Computed values

Within r²SCAN, orthorhombic Ba1 Ge1 O3 [P212121, orthorhombic] (at 300 K) is found to have a lattice thermal conductivity along the a axis of 2.0 W m⁻¹ K⁻¹, a κ_ph ∥ b of 1.4 W m⁻¹ K⁻¹ and a lattice thermal conductivity along the c axis of 1.1 W m⁻¹ K⁻¹. Within r²SCAN, hexagonal Ge3 Hf5 [P63/mcm, hexagonal] (at 600 K) (remark: metallic, and in good metals electrons carry most of the heat; by r2SCAN, their part is 20 W/(m K) at 300 K; the lattice part leaves out scattering by electrons, so may be too high) is found to have a lattice contribution to the thermal conductivity of 4.2 W m⁻¹ K⁻¹, a κ_L (isotopically pure) of 4.3 W m⁻¹ K⁻¹, a lattice thermal conductivity at a crystallite size of 100 nm of 3.0 W m⁻¹ K⁻¹, a phonon thermal diffusivity D_ph of 1.9 mm²/s, a volumetric specific heat at constant volume of 2.16 MJ/(m³ K) and a heat-capacity-weighted anharmonic linewidth (% of frequency) of 1.4. Within r²SCAN, orthorhombic Al1 O8 Sr4 Ta1 [Cmmm, orthorhombic] (at 600 K) is found to have a lattice contribution to the thermal conductivity of 3.2 W m⁻¹ K⁻¹, a κ_L (isotopically pure) of 3.2 W m⁻¹ K⁻¹, a lattice thermal conductivity at a crystallite size of 100 nm of 2.7 W m⁻¹ K⁻¹, a phonon thermal diffusivity D_ph of 1.1 mm²/s, a volumetric specific heat at constant volume of 2.88 MJ/(m³ K) and a heat-capacity-weighted anharmonic linewidth (% of frequency) of 5.3. Within r²SCAN, olivine-type Ca2SiS4 (at 600 K) is found to have a lattice thermal conductivity along the a axis of 1.4 W m⁻¹ K⁻¹, a κ_ph ∥ b of 1.9 W m⁻¹ K⁻¹ and a lattice thermal conductivity along the c axis of 2.7 W m⁻¹ K⁻¹.